formula & symmetry & functional & n-type Fermi-level limit below E$_C$ [eV] & p-type Fermi-level pinning energy above the valence-band maximum [eV] \\
\hline
chalcopyrite BeSiAs$_2$ & I$\bar{4}$2d & the study of doping limits (r2SCAN, against HSE06's band edges) & 0.17 & -0.37 \\